When Sn3Se4 (tin selenide) [R-3m] is calculated with DFT (r2SCAN), the net spin moment is 0.00 μB/atom. We ran DFT (r2SCAN) on intermetallic SrZn3Ga [I-4m2] and found that its net spin moment is 0.00 μB/atom. We ran HSE06+D3 on IrYSe2S [Pnma] and found that its net spin moment is 0.00 μB/atom. When intermetallic VPt3 [Pm-3m] is calculated with WC, the net spin moment is 0.33 μB/atom. In experiments on VPt3 (Pm-3m), the saturation moment per atom is 0.0253 μB (Cu3Au type, atomically ordered). We ran DFT (r2SCAN) on NdScSb [I4/mmm] (remark: 4f moments left out) and found that its net spin moment is 0.00 μB/atom. When marcasite LiO2 is calculated with r²SCAN+rVV10, the net spin moment is 0.00 μB/atom. When intermetallic MnAg3Au6 [P-1] is calculated with DFT (r2SCAN), the net spin moment is 0.00 μB/atom. When Nb3Se4 (niobium selenide) [P6_3/m] is calculated with DFT (r2SCAN), the net spin moment is 0.00 μB/atom.